DFT-r2SCAN run on BaSc2Ge3O10 [P21/m, no. 11] finished: hole effective mass at 3° from the a axis = 5.2 m₀, mh* (∥ b) = 7.2 m₀, effective hole mass along a direction tilted 3° from the normal to the a–b plane = 14 m₀